formula, symmetry, functional, stiffness matrix element C11 [GPa], stiffness matrix element C12 [GPa], stiffness matrix element C13 [GPa], stiffness matrix element C33 [GPa], stiffness matrix element C44 [GPa], stiffness matrix element C66 [GPa]
Sr2Ir4GaSi3, P-4m2, DFT (r2SCAN), 228, 115, 113, 203, 64.6, 77.4